Calculated properties

Compound	Space group	System	Theory	Remark	Result
MgIn2Se4	R-3m, #166	T = 300 K	r2SCAN+rVV10	-	median phonon group velocity (heat-carrying modes, κ_max direction) 1.5 km/s; median relaxation time of heat-carrying phonons along the highest-κ direction 23 ps
ordered Hf0.5Zr0.5Pd	Pmmm, #47	-	DFT-LDA	-	density of states within about 0.2 eV of the Fermi energy 0.880 states/eV per atom; mean Fermi speed 4.234 10⁵ m/s
melt-quenched amorphous Hf–La–O (28.8 at.% Hf, 5.5 at.% La and 65.8 at.% O)	-	-	r²SCAN	a learned potential made the glass	low-frequency dielectric constant 20.678
Y6Ni2Hg	Immm	-	r²SCAN	-	elastic shear modulus 22 GPa; modulus of elasticity 59 GPa
melt-quenched amorphous HfO2	-	interstitial iron atom	HSE	this method missed its lab check; a learned potential made the glass	standard deviation over sites of the vertical charge transition level above the VBM, charge +4 to +3 0.23 eV; standard deviation over sites of the vertical charge transition level above the VBM, charge +3 to +2 0.43 eV; standard deviation over sites of the vertical charge transition level above the VBM, charge +2 to +3 0.23 eV; standard deviation over sites of the vertical charge transition level above the VBM, charge +2 to +1 0.10 eV; standard deviation over sites of the vertical charge transition level above the VBM, charge +1 to +2 0.25 eV; standard deviation over sites of the vertical charge transition level above the VBM, charge 0 to +1 0.32 eV
Sr4YIn5	P4/mmm, #123	(001)-oriented surface, Sr termination above In, Sr, In, Sr and In and, on the other side, In termination above Y	r²SCAN	-	surface energy γ̄ (mean of top and bottom surfaces) 0.78 J/m2; average isotropic surface stress (positive = tensile) 0.5 N/m
Al0.3125Ga0.6875Sb/InAs on GaSb(001)	-	-	HSE06+SOC	-	barrier height for electrons going from Al0.3125Ga0.6875Sb to InAs -1.190 eV; barrier height for holes going from Al0.3125Ga0.6875Sb to InAs 0.469 eV; calculated band gap of Al0.3125Ga0.6875Sb 0.984 eV; calculated band gap of InAs 0.263 eV
Cs2RbNdF6	P21/c, #14	-	r2SCAN shifted to the HSE06 gap	-	static index of refraction (electronic only) 1.47; clamped-ion dielectric permittivity ε(∞) 2.15; refractive index at 589 nm 1.47; zero-frequency electronic birefringence Δn(0) 0.003; Δn at 589 nm 0.003; Abbe's number 83